| Crystal | Symmetry | Method | Work function Φ [eV] |
|---|---|---|---|
| (1 1 0)-oriented ordered W0.75Mo0.25 surface | Fm-3m | r2SCAN | 4.79 |